With r2SCAN+rVV10, we obtain for the (010) face of MnRhBi$_{3}$ in Cmmm (top layer Bi, then 2 Bi) an energy per unit area to cleave the crystal of 33.6 meV/Å^2 and a half the trace of the surface stress tensor (tensile positive) of 0.3 N/m.

With r2SCAN+rVV10, we obtain for the (100) face of Zr$_{2}$SeS$_{3}$ in C2/m (top layer Se, then 3 S) an energy per unit area to cleave the crystal of 17.0 meV/Å^2 and a half the trace of the surface stress tensor (tensile positive) of 0.0 N/m.

With r2SCAN+rVV10, we obtain for the (001) face of V$_{7}$S$_{12}$ in C2/m (top layer 3 S, then 3 V, 3 S and V) an energy per unit area to cleave the crystal of 26.1 meV/Å^2 and a half the trace of the surface stress tensor (tensile positive) of 0.0 N/m.